Calculated properties

| compound | space group | functional | result |
|---|---|---|---|
| CsAu2UI8 | C2/m | r2SCAN+rVV10 | sizes of spin moments (with spin-orbit coupling, U) 1.37 μB |
| KHgFe2I8 | P-1 | r2SCAN+U+rVV10 | sizes of spin moments (with spin-orbit coupling, Fe) 3.63 μB |
| monoclinic Fe2Pt | C2/m, monoclinic | r2SCAN meta-GGA | sizes of spin moments (with spin-orbit coupling, Pt) 0.45 μB; net spin moment (with spin-orbit coupling) 6.31 μB per formula unit |
| orthorhombic HfNbO4 | Cmmm, orthorhombic | r2SCAN meta-GGA | sizes of spin moments (with spin-orbit coupling, Nb) 0.47 μB |
| triclinic K3NpMo2O10 | P-1, triclinic | r2SCAN+U | sizes of spin moments (with spin-orbit coupling, Np) 1.46 μB |
| trigonal Cm2O2(CN2) | P-3m1, trigonal | r2SCAN meta-GGA | sizes of spin moments (with spin-orbit coupling, Cm) 6.17 μB |
| orthorhombic Pb2Cu3O2(NO3)2(SeO3)2 | Cmc2_1, orthorhombic | r2SCAN+rVV10 | sizes of spin moments (with spin-orbit coupling, Cu) 0.65 μB; net spin moment (with spin-orbit coupling) 2.99 μB per formula unit |
| monoclinic Cr5Te2Se6 | C2/m, monoclinic | r2SCAN meta-GGA | sizes of spin moments (with spin-orbit coupling, Te) 0.22 μB; sizes of spin moments (with spin-orbit coupling, Se) 0.18 μB; net spin moment (with spin-orbit coupling) 14.18 μB per formula unit |
| orthorhombic Ba2MnScTe5 | Cmc2_1, orthorhombic | r2SCAN+rVV10 | sizes of spin moments (with spin-orbit coupling, Mn) 4.07 μB; net spin moment (with spin-orbit coupling) 4.09 μB per formula unit |
| orthorhombic Hf5TaFe6 | Cmmm, orthorhombic | r2SCAN meta-GGA | sizes of spin moments (with spin-orbit coupling, Fe) 1.18 μB |
| monoclinic TlMnICl2 | P2_1/m, monoclinic | r2SCAN+U+rVV10 | sizes of spin moments (with spin-orbit coupling, Mn) 4.32 μB |